tetragonal intermetallic YScRuAg (P4mm) was studied in DFT (r2SCAN), where its formation energy equals -0.45 eV per atom. tetragonal NaCa<sub>2</sub>SbO (P4/mmm) was studied in DFT (r2SCAN), where its formation energy equals -1.86 eV per atom. cubic intermetallic Zr<sub>3</sub>Ga (Pm-3m) was studied in DFT (r2SCAN), where its formation energy equals -0.35 eV per atom. MoCrIr6 (P-6m2) was studied in DFT (r2SCAN), where its formation energy equals -0.28 eV per atom. monoclinic Fr<sub>2</sub>SiS<sub>4</sub> (C2/m) was studied in r²SCAN+rVV10, where its formation energy equals -1.14 eV per atom. Within MACE-MPA-0 (machine-learned potential), monoclinic ZrHf<sub>2</sub>O<sub>6</sub> (zirconium hafnium oxide) (Cm) is found to have a formation energy of -3.54 eV per atom. Within DFT-PBEsol, trigonal Sc<sub>3</sub>C<sub>2</sub> (scandium carbide) (P-3m1) is found to have a formation energy of -0.50 eV per atom. Within DFT (r2SCAN), tetragonal intermetallic Ca<sub>2</sub>Ir<sub>4</sub>InSn<sub>3</sub> (P-4m2) is found to have a formation energy of -0.49 eV per atom. monoclinic InWO<sub>4</sub>Cl (C2/m) was studied in DFT (r2SCAN), where its formation energy equals -2.02 eV per atom. Within PET-MAD-S 1.6 (machine-learned potential), trigonal ordered Cs<sub>0.5</sub>Na<sub>2.5</sub>Bi (P3m1) is found to have a formation energy of -0.49 eV per atom. tolovkite (IrSbS) (P213) was studied in hybrid DFT (HSE06), where its formation energy equals -0.67 eV per atom. trigonal Ge<sub>2</sub>CuS<sub>3</sub> (P-3m1) was studied in DFT (r2SCAN), where its formation energy equals -0.17 eV per atom. Within DFT (r2SCAN), tetragonal intermetallic Zr<sub>4</sub>NbZn<sub>5</sub> (P4/mmm) is found to have a formation energy of -0.24 eV per atom. Within r²SCAN+U, monoclinic La<sub>2</sub>Cu(SeO<sub>3</sub>)<sub>4</sub> (P2<sub>1</sub>/c) is found to have a formation energy of -1.83 eV per atom. When MgB2 (P6/mmm) is measured, the formation enthalpy is -13.3 kcal/mol (298 K). hexagonal MgB<sub>2</sub> was studied in DFT-PBEsol, where its formation energy equals -0.14 eV per atom. Within DFT (r2SCAN), Ni8AgAu (P2/m) is found to have a formation energy of 0.18 eV per atom. trigonal CoGa<sub>35</sub>N<sub>36</sub> (cobalt gallium nitride) (P3m1) was studied in DFT (r2SCAN), where its formation energy equals -0.62 eV per atom. monoclinic LiHf<sub>4</sub>Te<sub>8</sub> (lithium hafnium telluride) (C2/m) was studied in r²SCAN+rVV10, where its formation energy equals -1.01 eV per atom. Within DFT-PBEsol, tetragonal Sb<sub>2</sub>PBi (I-42d) is found to have a formation energy of 0.19 eV per atom. trigonal AgAuNiSb (silver gold nickel antimonide) (P3m1) was studied in DFT (r2SCAN), where its formation energy equals 0.24 eV per atom. Within DFT (r2SCAN), CrCo2Pt9 (P4/mmm) is found to have a formation energy of -0.20 eV per atom. orthorhombic intermetallic La<sub>3</sub>Rh<sub>4</sub>Zn<sub>4</sub> (Immm) was studied in DFT (r2SCAN), where its formation energy equals -0.63 eV per atom. rhombohedral Tl<sub>6</sub>UO<sub>6</sub> (thallium uranium oxide) (R-3) was studied in DFT (r2SCAN), where its formation energy equals -1.56 eV per atom. Ti5Pd (Cmmm) was studied in MS-PBEl (remark: doubtful: it includes the strain energy of another functional's geometry), where its formation energy equals -0.20 eV per atom. Within DFT (r2SCAN), orthorhombic Cu<sub>8</sub>As<sub>2</sub>P (Immm) is found to have a formation energy of 0.06 eV per atom. rhombohedral Np<sub>2</sub>Rh<sub>3</sub>As (neptunium rhodium arsenide) (R-3m) was studied in DFT (r2SCAN), where its formation energy equals -0.82 eV per atom. Within DFT (r2SCAN), orthorhombic La<sub>2</sub>ZnSnS<sub>5</sub> (lanthanum zinc tin sulfide) (Cmc2<sub>1</sub>) is found to have a formation energy of -1.64 eV per atom. tetragonal K<sub>2</sub>MnV<sub>2</sub>O<sub>7</sub> (potassium manganese vanadium oxide) (P-42<sub>1</sub>m) was studied in r²SCAN+U, where its formation energy equals -2.39 eV per atom. monoclinic BaSb<sub>2</sub>O(BO<sub>3</sub>)<sub>2</sub> (P2<sub>1</sub>/m) (spin-paired calculation) was studied in DFT (r2SCAN), where its formation energy equals -2.24 eV per atom. Si2SeS3 (C2) was studied in LAK (remark: doubtful: it includes the strain energy of another functional's geometry), where its formation energy equals -0.69 eV per atom. Within r²SCAN+U, trigonal KLiNpBr<sub>6</sub> (potassium lithium neptunium bromide) (P-31c) is found to have a formation energy of -1.76 eV per atom. Within PET-OMAD-S (machine-learned potential), trigonal intermetallic MoAl<sub>5</sub> (P321) is found to have a formation energy of -0.23 eV per atom.